{"compound": "monoclinic InAl3Ga4As6P2", "space_group": "Cm", "method": "PET-OMAD-S (machine-learned potential)", "cell volume per atom [Å³/atom]": 22.8}
{"compound": "monoclinic PtPd8Ge2", "space_group": "C2/m", "method": "r²SCAN", "cell volume per atom [Å³/atom]": 15.0}
{"compound": "Rh2RuAl4", "space_group": "R3m", "method": "r²SCAN", "cell volume per atom [Å³/atom]": 14.4}
{"compound": "triclinic C9H11Br2NO2", "space_group": "P-1", "method": "r2SCAN+rVV10", "cell volume per atom [Å³/atom]": 9.6}